compound, space group, theory, result
Ba3CaPa2N6, #12, r2SCAN shifted to the HSE06 gap, n(589 nm) at 36° from c 2.94; refractive index for 589 nm light polarised parallel to the b-axis 3.00; principal refractive index at 589 nm (19° from a) 3.01
LiTlCl4, #112, r2SCAN+rVV10 shifted to the HSE06 gap, real part of the refractive index at 589 nm with the electric field perpendicular to c 1.89; refractive index along the c axis at 589 nm 1.90
Na2Pd(SeO3)2, #12, r2SCAN shifted to the HSE06 gap, principal refractive index at 589 nm (14° from a) 1.79; n(589 nm) at 17° from c 1.81; refractive index for 589 nm light polarised parallel to the b-axis 2.08
KNaMn2Cl6, #15, r2SCAN+U+rVV10 shifted to the HSE06 gap, principal refractive index at 589 nm (23° from a) 1.63; refractive index for 589 nm light polarised parallel to the b-axis 1.64; n(589 nm) at 31° from c 1.65
Cu3ScO6, #65, r2SCAN shifted to the HSE06 gap, index of refraction for a-polarized light (589 nm) 3.87; refractive index for 589 nm light polarised parallel to the b-axis 4.16; refractive index along the c axis at 589 nm 4.09
Pr3TaO7, #63, r2SCAN shifted to the HSE06 gap, index of refraction for a-polarized light (589 nm) 2.10; refractive index for 589 nm light polarised parallel to the b-axis 2.09; refractive index along the c axis at 589 nm 2.08
RbK2ZnCl5, #140, r2SCAN+rVV10 shifted to the HSE06 gap, real part of the refractive index at 589 nm with the electric field perpendicular to c 1.65; refractive index along the c axis at 589 nm 1.67
PdGeTe3, #12, r2SCAN+rVV10 shifted to the HSE06 gap, principal refractive index at 589 nm (7° from a) 3.22; refractive index at 589 nm for light polarized nearly perpendicular to the ab plane 4.50; refractive index for 589 nm light polarised parallel to the b-axis 5.18